orthorhombic Y3AsS6 [Cmc2_1]
functional: r2SCAN
remark: has imaginary modes
ω_LO,max: 375 cm-1